First-principles data

With SevenNet-0 (machine-learned potential), we obtain for rhombohedral SrNiCu2Ga4 (R-3m) a mean atomic volume of 17 Å³ per atom.

With r²SCAN+rVV10, we obtain for monoclinic YIn2GaS6 (C2/c) an elastic stiffness constant C46 of 4.4 GPa.

Calculations on monoclinic Sr6Sc2Al4O15 (C2) with r²SCAN yield an electron effective mass at 7° from the normal to the ab plane of 0.54 mₑ, an electron m* (∥ b) of 0.56 mₑ and an electron effective mass along a direction 7° from [100] of 0.59 mₑ.

With r²SCAN+rVV10, we obtain for monoclinic C4H5AgN2 (P21/c) a distance between the nearest carbon and hydrogen atoms of 1.08 Å, a distance between the nearest carbon and nitrogen atoms of 1.34 Å and a distance between the nearest silver and nitrogen atoms of 2.06 Å.

Calculations on rhombohedral LaY3Co8 (R3m) with r²SCAN yield a density of electronic states at ε_F of 0.61 per eV per atom.

Calculations on tetragonal Au5InF8 (I-4) (in the Ag5InF8 lattice) with SevenNet-0 (machine-learned potential) yield a lowest zone-centre optic mode frequency (negative when imaginary) of -81.66 cm-1.

Calculations on orthorhombic MgSiPBi (I212121) with LDA+SOC (remark: doubtful: it includes the strain energy of another functional's geometry) yield a heat of formation of 0.0 eV/atom.

With MACE-MPA-0 (machine-learned potential), we obtain for the Li_Pd defect in tetragonal TiPd2 (I4/mmm) (1/18 substitution) a substitution energy of 0.5 eV.

Calculations on the I_Te defect in sulvanite-type Cu3VTe4 (P-43m) with r²SCAN+rVV10 with HSE06 band edges (remark: further charges may be stable) yield an emission FWHM at room temperature for electron capture in charge state +1 of 0.17 eV.

With HSE06, we obtain for P on Ge's site next to a vacancy of Ge in alpha-quartz GeO2 (P3121) (remark: P_Ge–v_Ge(-3) may not be converged; P_Ge–v_Ge can rearrange into a lower defect) an ε(-1/-3) − E_v of 4.25 eV and an E_c − ε(-1/-3) of 1.21 eV.

Calculations on hexagonal Mo2In2C (P63/mmc) (under biaxial strain of +1% in the (0001) plane) with MACE-MPA-0 (machine-learned potential) yield a mean atomic volume of 17 Å³ per atom.

With r²SCAN, we obtain for tetragonal Na3PaF8 (I4/mmm) an average self-force constant of Na of 47 N/m, an average self-force constant of Pa of 561 N/m and an average self-force constant of F of 104 N/m.

Calculations on rhombohedral NaAc2WO6 (R-3) with r²SCAN+U yield a local magnetic moment on W of 0.43 μ_B.

Calculations on the C_P defect in orthorhombic Zn7P10 (Fdd2) (Wyckoff site 16b, x = 0.05, y = 0.37, z = 0.6, growth conditions minimizing the defect formation energy) with r²SCAN with HSE06 band edges (remark: further charges may be stable) yield a charge-state -1 formation energy (E_F at the VB maximum) of 2.70 eV.

With PBEsol, we obtain for rhombohedral ordered Hf0.5Ti0.5Ge (R-3m) an intrinsic resistivity at 300 K of 43 micro-ohm cm.

With r²SCAN, we obtain for tetragonal Cu2BeGeS4 (I-42m) (remark: signs depend on the cell's orientation) a clamped-ion electro-optic coefficient r41 of -1.13 pm/V and a clamped-ion electro-optic coefficient r63 of -1.27 pm/V.

Calculations on monoclinic CsZnPO4 with r²SCAN yield a distance between the nearest phosphorus and oxygen atoms of 1.52 Å, a distance between the nearest zinc and oxygen atoms of 1.92 Å and a distance between the nearest cesium and oxygen atoms of 3.03 Å.

With r²SCAN, we obtain for Y2FeCuC (P4/mmm) an average QTAIM atomic volume of Y of 15.8 Å^3, an average QTAIM atomic volume of Fe of 17.8 Å^3, an average QTAIM atomic volume of Cu of 26.5 Å^3 and an average QTAIM atomic volume of C of 14.2 Å^3.

Calculations on tetragonal CuIn2AsTe2 (I-4m2) with r²SCAN + SOC (remark: The undoped crystal's own electrons and holes change the coefficient by 10 μV/K or more up to 10¹⁹ per cm³ at 300 K, up to 10¹⁹ at 600 K and up to 10²⁰ at 900 K, and the second set's often at heavier doping and lower temperature too. Those values, of which some even have their sign reversed, hang on the gap, and on giving electrons and holes the same relaxation time. r2SCAN usually makes a gap too narrow. HSE06 gives these bands a gap of 0.44 eV) yield an intrinsic Seebeck coefficient along the a axis at 600 K of -71 uV/K, an intrinsic Seebeck coefficient along the a axis at 900 K of -82 uV/K and a Seebeck coefficient along c at zero doping and T = 900 K of -100 uV/K.

Calculations on C10H10F2S2 (P-1) with r²SCAN+rVV10 yield an average QTAIM atomic volume of C of 9.3 Å^3, an average QTAIM atomic volume of H of 6.3 Å^3, an average QTAIM atomic volume of S of 25.9 Å^3 and an average QTAIM atomic volume of F of 14.9 Å^3.

Calculations on tetragonal Cu2InAlS4 (I-4) (temperature: 300) with HSE06 yield a lattice thermal conductivity along the most conductive direction at room temperature from the Boltzmann transport equation with HSE06 of 6.03 W m⁻¹ K⁻¹, an average isotopically pure lattice thermal conductivity at room temperature (BTE, HSE06) of 6.02 W m⁻¹ K⁻¹, a 4-phonon scattering normalised by total scattering for heat-transporting modes at room temperature (phonon Boltzmann equation, HSE06 hybrid DFT) of 15.0 %, a Λ_50 at room temperature (phonon BTE, HSE06) of 175.3 nm, an a-axis lattice thermal conductivity at room temperature (BTE, HSE06) of 5.98 W m⁻¹ K⁻¹ and a b-axis lattice thermal conductivity at room temperature (HSE06, phonon BTE) of 5.98 W m⁻¹ K⁻¹.

Calculations on electrons in rhombohedral Rb2PbCr2O8 (R-3m) with r²SCAN + SOC yield a S at carrier concentration 1e+18 cm⁻³ and T = 300 K of -608 uV/K, a S at carrier concentration 1e+19 cm⁻³ and T = 300 K of -410 uV/K, a S at carrier concentration 1e+20 cm⁻³ and T = 300 K of -213 uV/K and a S at carrier concentration 1e+21 cm⁻³ and T = 300 K of -46 uV/K.

With PBEsol, we obtain for monoclinic Ca2Mn2VO8 (C2) a longitudinal sound velocity v_l (polycrystalline) of 7.192 km s⁻¹, a transverse acoustic velocity v_T in polycrystalline form of 3.744 km s⁻¹ and a Debye temperature from elastic constants of 553.2 K.

With r²SCAN+rVV10 with HSE06 band edges, we obtain for the R-3m Bi2Se3(0001)/F-43m InP(111)B heterojunction a valence band lineup (Bi2Se3 measured from InP) of 0.45 eV.

Calculations on MgMn2AuN (P4/mmm) with r²SCAN yield an interband imaginary permittivity ε″ at 3 eV of 10 and an interband imaginary permittivity ε″ at 5 eV of 6.2.

With r²SCAN, we obtain for Sc3Rh (Pnma) an unscreened Drude plasma energy of 1.83 eV, a minimum unscreened plasma energy over polarizations of 1.71 eV, a lowest plasmon frequency of 11.77 eV, a localised surface plasmon Q factor (−ε_1/ε_2) for 633 nm light of 0.07, an absorptance averaged over the solar spectrum in the opaque limit of 47 % and a visible light transmittance of a 10 nm film of 29 %.

With r²SCAN, we obtain for CaLa2GeN (P4/mmm) a K_0 of 73 GPa.

With r²SCAN+U, we obtain for Na2PbNiO4 (P2/m) an electron density-of-states effective mass of 0.38 mₑ, a conduction-band effective DOS at room temperature of 5.8e+18 per cm³, an energy separation to the next conduction band of the same spin of 1.46 eV, a valence-band hole effective mass of 2.2 mₑ, a valence-band density-of-states effective mass of 6.5 mₑ and an effective density of states in the valence band at room temperature of 4.2e+20 per cm³.

Calculations on monoclinic HfZrFeGe2 (C2/m) with r²SCAN yield an electric field gradient V_zz at Hf of -5.56 ×10²¹ V/m², an EFG asymmetry parameter η at the Hf site of 0.39, a Hf quadrupolar coupling constant C_Q (absolute value) of 453 MHz, a highest pure quadrupole resonance frequency of hafnium of 95.6 MHz, an electric field gradient V_zz at Zr of 3.64 ×10²¹ V/m² and an EFG asymmetry parameter η at the Zr site of 0.66.

Calculations on tetragonal La2BiSb4 (P-4m2) with r²SCAN+rVV10 yield a ⟨q_Bader⟩(La) of 1.48 e, a ⟨q_Bader⟩(Bi) of 0.15 e and a ⟨q_Bader⟩(Sb) of -0.78 e.

With PET-MAD-S 1.6 (machine-learned potential), we obtain for tetragonal Ti6ZnSn (P4/mmm) (under biaxial strain of +0.75% in the (001) plane) a mean atomic volume of 17 Å³ per atom.

Calculations on honeycomb Na2IrO3 with the RPA on the volume (on r²SCAN's orbitals) yield a RPA atomic volume of 11.26 Å³ per atom.